Computed values

| Formula | Case | Theory | Remark | Result |
|---|---|---|---|---|
| Sn_Si at the CoSi2/Si(001) interface with 0.5 ML Co | 1.69×10¹⁴ per cm² | HSE06 | the contact is strongly strained; an idealized interface; the same calculation in r2SCAN failed its lab check | energy of the substitutional solute deep inside the Si region, relative to the primary interface site 0.34 eV; relative energy (Si site in the 3rd Si atomic layer vs. main interface site) 0.22 eV; dopant energy on the Si lattice site in the second CoSi2 atomic layer from the interface, relative to the primary interface site -0.02 eV; energy for Si-site substitution in the CoSi2 interior with respect to the main interfacial site 1.15 eV |
| Si(110)/NiSi2(110) heterointerface with As atoms occupying Si sites | 1.59×10¹⁴ per cm² | r2SCAN | a nearly equal site gives another shift; an idealized interface; this method failed its lab check | energy of the substitutional solute deep inside the Si region, relative to the primary interface site 0.52 eV; energy on the substitutional site in the fifth atomic layer of Si relative to the main interface site 0.44 eV; relative energy (Si site in the 3rd Si atomic layer vs. main interface site) 0.30 eV; energy for Si-site substitution in the second atomic layer of Si with respect to the main interfacial site 0.00 eV; relative energy when substituting for Si in the first Si atomic layer (main interface site = 0) 0.09 eV; energy for Si-site substitution in the NiSi2 interior with respect to the main interfacial site 0.87 eV |
| substitutional Al on Ge or Si sites at the Si0.5Ge0.5/Si(110) interface | 1.19×10¹⁴ per cm² | HSE06 | the alloy is an ordered stand-in | energy of the substitutional solute deep inside the Si region, relative to the primary interface site 0.32 eV; dopant energy on the Si lattice site in the second Si0.5Ge0.5 atomic layer from the interface, relative to the primary interface site 0.00 eV; dopant energy on the Ge lattice site in the second Si0.5Ge0.5 atomic layer from the interface, relative to the primary interface site 0.03 eV; energy for Si-site substitution in the Si0.5Ge0.5 interior with respect to the main interfacial site -0.04 eV |